Ga$_2$Cu$_2$ScCa in P$\bar{3}$m1, trigonal was studied in DFT (PBEsol), where its unit-cell volume (6 atoms) equals 108.0 Å³.

Within SCAN, ZrLa$_2$MgO$_6$ in R$\bar{3}$, rhombohedral is found to have a unit-cell volume (hexagonal axes, 30 atoms) of 392.9 Å³.

Within DFT (r2SCAN), PtPrSi in P6$_3$/mmc, hexagonal is found to have a unit-cell volume of 130.9 Å³ and a number of formula units Z of 2.

Within DFT (PBE), CuO in P63mc is found to have a unit-cell volume of 139.0 Å³ and a number of atoms in the cell of 12.